DFT results

Crystal, Symmetry, Method, Result
tetragonal tungstic oxide, "P4/nmm, no. 129", PET-MAD-S 1.6 (machine-learned potential), cell volume V 111.1 Å³; number of formula units Z 2; volume per atom 13.89 Å³
CoCuO3, "C2/m, no. 12", DFT (PBEsol), unit cell volume (Z = 4) 189.8 Å³; volume per atom 9.490 Å³
Co2PtNi2, "R-3m, no. 166", PET-OMat-S (machine-learned potential), volume of the unit cell (hexagonal axes) 181.5 Å³; number of formula units Z 3
Pt3AgO, "P-3, no. 147", DFT (r2SCAN), volume of the conventional unit cell (Z = 12) 901.2 Å³
RbLaO2, "R-3m, no. 166", DFT (PBE), volume of the unit cell (hexagonal axes) 242.2 Å³; number of atoms in the cell 12
titanium ditelluride, "Pa-3, no. 205", rev-vdW-DF2, unit-cell volume 316.1 Å³; number of formula units Z 4
HfZrTi6N8, P2/m, optB88-vdW, unit cell volume 163.3 Å³; number of formula units Z 1
CuAlSeS, "I2_12_12_1, no. 24", r²SCAN+rVV10, unit-cell volume (16 atoms) 314.9 Å³
NaCoRhF6, "P312, no. 149", PET-OMat-S (machine-learned potential), unit cell volume 123.8 Å³; number of atoms in the cell 9; volume per atom 13.76 Å³
Ni3TeO6-type Mn2ScSbO6, -, r²SCAN+U, "unit cell volume (hexagonal axes, 30 atoms) 348.9 Å³; volume per atom 11.63 Å³"
Mo3WRu10Cu2, "Imm2, no. 44", hybrid DFT (HSE06), conventional cell volume 433.8 Å³; number of formula units Z 2; volume per atom 13.55 Å³
WRhPt, "I4mm, no. 107", DFT (r2SCAN), unit-cell volume 89.64 Å³; number of formula units Z 2; volume per atom 14.94 Å³
Sc2GaN3, Cmc21, revPBE, volume of the conventional unit cell (24 atoms) 315.8 Å³
LaFe3Ge, "P4/nmm, no. 129", DFT (r2SCAN), unit cell volume (Z = 2) 176.9 Å³
La2RhCuC, "P4/mmm, no. 123", hybrid DFT (HSE06), volume of the conventional unit cell 108.6 Å³; number of atoms in the cell 5
TiWRu3Co2Ni, "I2_12_12_1, no. 24", DFT (PBEsol), unit cell volume (32 atoms) 401.7 Å³
C16H12N8Se2, "P-1, no. 2", r²SCAN+D3(BJ), unit cell volume 399.3 Å³; number of formula units Z 1
MnNiS2, R-3m, PET-OMat-S (machine-learned potential), unit cell volume (hexagonal axes) 189.6 Å³; number of formula units Z 3
Ra3Tm4O9, "R-3, no. 148", DFT (r2SCAN), "cell volume V (hexagonal axes, Z = 3) 803.0 Å³"
Sc5Ir19P12, "P-62m, no. 189", DFT (r2SCAN), unit-cell volume (Z = 1) 529.9 Å³
Ti3Sn7O20, Cmmm, DFT (r2SCAN), volume of the unit cell 696.0 Å³; number of formula units Z 2
TiWN2, "P-6m2, no. 187", rSCAN, unit-cell volume (Z = 1) 39.66 Å³
RbNaTe, P63/mmc, HSE06+D3, unit cell volume 194.5 Å³; number of atoms in the cell 6
zinc metaborate, "I-42d, no. 122", DFT (r2SCAN), unit-cell volume 766.1 Å³; number of atoms in the cell 84
Ca2S3O3, "C2, no. 5", DFT (r2SCAN), unit cell volume 278.0 Å³; number of formula units Z 2
Pb2PtBr6, "P2_1/c, no. 14", r²SCAN+rVV10, unit cell volume (18 atoms) 551.9 Å³; volume per atom 30.66 Å³
Sr3WCr2MnCu2, "P-3m1, no. 164", DFT (r2SCAN), unit-cell volume (36 atoms) 969.8 Å³
Zr2Mo2CN, I-4m2, MACE-MPA-0 (machine-learned potential), volume of the unit cell 169.0 Å³; number of atoms in the cell 12
GaInSe2, "R3m, no. 160", PET-MAD-S 1.6 (machine-learned potential), "unit cell volume (hexagonal axes, 12 atoms) 304.6 Å³; volume per atom 25.38 Å³"
Ga7As3Sb4, "R3m, no. 160", DFT (r2SCAN), "cell volume (hexagonal axes, 42 atoms) 1101 Å³; volume per atom 26.21 Å³"
TlAl2O2(AsO4), I-4, r²SCAN+rVV10, cell volume V (Z = 4) 669.2 Å³; volume per atom 16.73 Å³
AgHg2GaS4, "I-42m, no. 121", vdW-DF-cx, volume of the conventional unit cell 374.7 Å³; number of formula units Z 2